Formula	Symmetry	Case	Theory	Remark	Result
Be2SiGeP3Sb	#1	-	SCAN+rVV10	-	calculated band gap 0.55 eV
ordered PdIn0.5Al0.5	#123	-	r2SCAN	-	colour CIELAB (L*) 72; colour CIELAB (a*) 3; colour CIELAB (b*) -2; colour CIELAB (C*) 4
NiCoScP2	#119	-	r2SCAN	-	states at the Fermi level per eV per atom of its element (Sc 3d) 0.33; states at the Fermi level per eV per atom of its element (Co 3d) 0.94; states at the Fermi level per eV per atom of its element (Ni 3d) 0.52; states at the Fermi level per eV per atom of its element (P 3p) 0.11
HgLiRbKF6	#131	-	r2SCAN	-	density of states within about 0.4 eV of the Fermi level 0.453 states/eV per atom; energy relative to the F-43m order -1.227 meV/atom
CdPb6S7	#139	-	PBEsol	-	volume 24.9 Å³/atom
PaAgKTe3	#63	-	r2SCAN+rVV10	-	volume 33.0 Å³/atom
BaGe4O9	P321	-	r2SCAN	-	thermal expansion at 300 K (a) 5.3 ppm/K; thermal expansion at 300 K (b) 5.3 ppm/K; thermal expansion at 300 K (c) 5.0 ppm/K
MgLa on AlN(000-1)	-	-	r2SCAN with HSE06 band edges	this method failed its lab check	electron barrier 2.03 eV; hole barrier 3.58 eV
GaCoTeO6	#102	T = 600 K	r2SCAN+U	-	cubic forces at classical thermal displacements percent of harmonic 17; four phonon percent of heat carrying phonons scattering 6; tunnelling percent of conductivity 4
GdTaO4	I41/a	(001) surface	HSE06, as a correction to r2SCAN	-	surface electron affinity by HSE06 2.33 eV; surface ionisation energy by HSE06 8.51 eV
Ga12MnY3	#123	-	r2SCAN	-	elastic constant (C11) 120 GPa; elastic constant (C12) 48.0 GPa; elastic constant (C13) 51.0 GPa; elastic constant (C33) 102 GPa; elastic constant (C44) 40.8 GPa; elastic constant (C66) 32.1 GPa
Ba2MnAs2O8	#2	-	r2SCAN+U	-	mean Bader charge (Ba) 1.67 e; mean Bader charge (Mn) 1.55 e; mean Bader charge (As) 2.78 e; mean Bader charge (O) -1.31 e
rhombohedral Al4C3	-	B substitutional on C, 3a site (0, 0, 0), most favorable growth conditions for the defect	r2SCAN with HSE06 band edges	-	formation energy with Fermi level at valence band top (charge 0) 1.09 eV; formation energy with Fermi level at valence band top (charge -1) 1.18 eV
C28H34CuN4O6	P-1	-	r2SCAN+rVV10	-	energy above hull 166 meV/atom; cohesive energy 4.82 eV/atom; density 1.46 g/cm³
Sr3Al2O6	I4/mmm	-	PBEsol	-	lowest optical phonon at the zone centre (negative if imaginary) 98.66 cm⁻¹; mean electronic relative permittivity 3.728; mean lattice thermal conductivity at 300 K 8.232 W/(m K); lattice thermal conductivity across the c axis at 300 K 9.381 W/(m K); lattice thermal conductivity along the c axis at 300 K 5.934 W/(m K); mean lattice thermal conductivity at 300 K with a single isotope of each element 8.257 W/(m K)
HfTi2Pd4As4	Pm	-	r2SCAN	-	states at the Fermi level per eV per atom of its element (Hf 5d) 0.23; states at the Fermi level per eV per atom of its element (Ti 3d) 0.44; states at the Fermi level per eV per atom of its element (Pd 4d) 0.081; states at the Fermi level per eV per atom of its element (As 4s) 0.004; states at the Fermi level per eV per atom of its element (As 4p) 0.067
BiLaSrBaO6	#2	-	r2SCAN	-	bulk over shear modulus 2.29; longitudinal sound speed 5.22 km/s; transverse sound speed 2.74 km/s; mean sound speed 3.07 km/s; Debye temperature 359 K; minimum lattice thermal conductivity 0.92 W/(m K)
GaNi3Mn2	#194	-	r2SCAN	-	volume 12.5 Å³/atom
Ta2BiLaCa4O12	#1	-	r2SCAN	-	formation energy -3.13 eV/atom
NiSeO2	#1	-	r2SCAN+U	-	hole mass (at 12° from a) 0.89 m_e; hole mass (at 12° from the normal to the ac plane) 3.6 m_e; hole mass (at 6° from c) 32 m_e
AgZn2BO4	I-42m	at 300 K	r2SCAN	-	frequency below which heat is carried (50%) 57 cm-1; frequency below which heat is carried (90%) 169 cm-1
Ni2TiO4	Fd-3m	-	r2SCAN+U	-	bulk over shear modulus 2.62; longitudinal sound speed 7.52 km/s; transverse sound speed 3.78 km/s; mean sound speed 4.24 km/s; Debye temperature 578 K; minimum lattice thermal conductivity 1.8 W/(m K)
monoclinic WCaSr2O6	-	N substitutional on O, 4e Wyckoff site, (x, y, z) = (0.27, 0.73, 0.45)	r2SCAN with HSE06 band edges	further charges may be stable	unpaired electrons (charge +3) 0.00; unpaired electrons (charge +2) 1; unpaired electrons (charge 0) 1; unpaired electrons (charge -1) 0.00
Ba7Au3	P63mc	-	r2SCAN	-	electrons outside the atoms per formula unit 0.13
AlCo6Ge	#123	-	r2SCAN	-	shear modulus 68.0 GPa; Young's modulus 179 GPa; Poisson ratio 0.32; density 8.13 g/cm³; hydrostatic bulk modulus 161 GPa; universal anisotropy index 4.2
AgGd5S8	#82	-	r2SCAN	-	other spins edge below the valence band top 0.01 eV; other spins edge above the conduction band bottom 0.14 eV
Co3W	#223	ferromagnetic	HSE06	-	density of states within about 0.2 eV of the Fermi level 0.339 states/eV per atom; spin polarisation near the Fermi level -79.99 %; largest spin moment on one atom 1.236 μB
CaGa2As2	R-3m	electrons	r2SCAN+SOC	The undoped crystal's own electrons and holes change the coefficient by 10 μV/K or more up to 10¹⁸ per cm³ at 300 K, up to 10¹⁹ at 600 K and up to 10¹⁹ at 900 K, and the second set's often at heavier doping and lower temperature too. Those values hang on the gap, and on giving electrons and holes the same relaxation time. r2SCAN usually makes a gap too narrow. HSE06 gives these bands a gap of 0.38 eV	Seebeck coefficient at 300 K (doping 1e+18 per cm³) -371 μV/K; Seebeck coefficient at 300 K (doping 1e+19 per cm³) -218 μV/K; Seebeck coefficient at 300 K (doping 1e+20 per cm³) -77 μV/K; Seebeck coefficient at 300 K (doping 1e+21 per cm³) -41 μV/K
Ir2La2AsPO2	#99	-	r2SCAN	-	electrons per atom (filled shells, O 2p) 4.7; band centre from the Fermi level (filled shells, O 2p) -4.39 eV
Pd3YCa2	#65	-	r2SCAN	-	permittivity at 633 nm (ε1) -10; permittivity at 633 nm (ε2) 8.5
AuK2CsO	#123	-	r2SCAN+rVV10	-	volume 31.1 Å³/atom
Th3Ce2O9	#119	-	r2SCAN+U	-	sizes of spin moments (with spin-orbit coupling, Ce) 0.87 μB; net spin moment (with spin-orbit coupling) 1.98 μB per formula unit